First-principles data

Calculations on CaPtIrO6 (P-31c) with r2SCAN and HSE06 yield an electronic permittivity of 7.76, an ionic permittivity of 6.67, a refractive index of 2.78, a birefringence of 1.020, a reflectance below the gap of 0.222 and an electronic polarisability of 19.2 Å³ per formula unit. With r²SCAN, we obtain for HfYK2S4 (P2/m, no. 10) a mean Bader basin volume (K) of 20.3 Å³, a mean Bader basin volume (Y) of 14.5 Å³, a mean Bader basin volume (Hf) of 13.6 Å³ and a mean Bader basin volume (S) of 30.5 Å³. Calculations on the C_N-Ti_Al associate in aluminum nitride with PBE0 (remark: C_N–Ti_Al(+4) may not be converged) yield a transition level above valence band (+4/+1) of 0.39 eV. With r2SCAN+U, we obtain for CuO (R-3c) a lead of the best altermagnetic order over the best other of -3.2 meV per magnetic atom. With r²SCAN, we obtain for Zn7Ru9Sb8 (Fm-3m, no. 225) a colour CIELAB (L*) of 72, a colour CIELAB (a*) of -3, a colour CIELAB (b*) of -2 and a colour CIELAB (C*) of 3. With r²SCAN, we obtain for TaPuCsO6 (Imma, no. 74) a sizes of spin moments (with spin-orbit coupling, Pu) of 1.79 μB. Calculations on La3Rh3Ga8 (C2/m) with r²SCAN yield a states at the Fermi level of 0.33 per eV per atom. Calculations on a configurationally random alloy of ZrxW1−xS2 (x = 0.762) (P-3m1, no. 164) with r2SCAN+rVV10 yield a mean sizes of spin moments in atomic spheres (W) of 0.18 μB.